Simulation summary

According to r2SCAN, a neutral Cd vacancy in CuCd2AlTe4 [I-42m] (Cd-rich) has a formation energy E_f of 2.09 eV.

At the HSE06+D3(BJ) level, neutral interstitial Zn (Zn(i)) in Cd2Sn3ZnO6 [#8] (relative to the pure elements, supercell of 24 atoms) (remark: doubtful: it includes the strain energy of another functional's geometry) shows a formation energy E_f of 1.19 eV.

According to r2SCAN, a neutral Zr antisite on the Pb site (ZrPb) in Tl2PbZrS4 [#15] (relative to the pure elements, supercell of 32 atoms) has a formation energy E_f of -1.12 eV.

According to r2SCAN, a neutral Zr vacancy (VZr) (site 3 of 4) in ScZr9In2 [#123] (relative to the pure elements, supercell of 24 atoms) has a formation energy E_f of 1.82 eV.

At the LDA level, a neutral Al vacancy (site 1 of 2) in Ga4Al3As7 [C2] (28-atom cell, from the pure elements) (remark: doubtful: it includes the strain energy of another functional's geometry) shows a formation energy E_f of 4.04 eV.

According to LDA, a neutral S vacancy (VS) (site 7 of 8) in ordered Cd0.5Hg0.375Zn0.125S [#6] (relative to the pure elements, supercell of 32 atoms) (remark: doubtful: it includes the strain energy of another functional's geometry) has a formation energy E_f of 3.25 eV.

At the PBEsol level, a neutral Cr antisite on the Si site (CrSi) in CeCr2CSi2 [#123] (relative to the pure elements, supercell of 24 atoms) shows a formation energy E_f of 2.22 eV.

At the PBEsol level, a neutral La vacancy (VLa) in La6Al2O [#225] (relative to the pure elements, supercell of 36 atoms) (remark: doubtful) shows a formation energy E_f of 1.27 eV.

At the r2SCAN level, a neutral S vacancy in Mg4HgS5 [R3m] (site 3a at 0 0 0.95, S-rich) shows a formation energy E_f of 1.44 eV.

According to r2SCAN+rVV10, a neutral Ga vacancy (VGa) in Ga4SnSb2Te [#121] (at the Ga-rich extreme) has a formation energy E_f of 1.73 eV.

At the PET-OMat-S (machine-learned potential) level, a neutral Sc vacancy in ScRhNi4 [F-43m] (24-atom cell, from the pure elements) shows a formation energy E_f of 4.74 eV.

At the HSE06 level, a neutral Si vacancy (VSi) (4-fold site) in RhSi2 [#64] (in the silicon-rich limit, using a cell of 48 atoms) (remark: doubtful: it includes the strain energy of another functional's geometry) shows a formation energy E_f of 1.99 eV.